Formula; Space group; Theory; Result
glaserite-type K3NaSe2O8; P-3m1; MACE-MPA-0 (machine-learned potential); "unit cell volume (14 atoms) 236.8 Å³; volume per atom 16.92 Å³"
rhombohedral boron monosulfide; -; r2SCAN+rVV10; "unit cell volume (hexagonal axes) 163.4 Å³; number of atoms in the cell 12"
Ba2BiNbO6; P4/mmm; DFT (PBE); unit cell volume (10 atoms) 162.1 Å³
Y2Sc4AsS5; P1; r2SCAN+SOC; unit cell volume (12 atoms) 232.9 Å³
Pd; Fm-3m; DFT (PBE); "unit cell volume (4 atoms) 60.96 Å³; volume per atom 15.24 Å³"
PdCrSe4; P2/m; r2SCAN+rVV10; "unit cell volume 122.0 Å³; number of atoms in the cell 6"
B3 zinc oxide; -; TM; unit cell volume (Z = 4) 95.96 Å³
Sc3Rh2Pt7; P4/mmm; r2SCAN meta-GGA; "unit cell volume 186.2 Å³; number of formula units Z 1"
SnSi5CGe5; P3m1; PET-OMAD-S (machine-learned potential); unit cell volume (12 atoms) 243.5 Å³
Ca2ZnAl3; R-3m; rev-vdW-DF2; "unit cell volume (hexagonal axes, Z = 3) 376.8 Å³; volume per atom 20.93 Å³"
NbNi2Zn3; P4/mmm; HSE06 hybrid DFT; "unit cell volume 79.20 Å³; number of formula units Z 1"
Ag2F5; C2/m; r2SCAN meta-GGA; "unit cell volume 227.6 Å³; number of atoms in the cell 14"